DFT results

Formula; Space group; Method; Result
Hf2AlC MAX phase; P63/mmc, hexagonal; r²SCAN; formation energy -0.78 eV/atom
Cr2OCl2; Fddd, orthorhombic; r2SCAN+U; "energy above the hull (EAH) 51 meV atom⁻¹; density ρ 3.36 g/cm^3"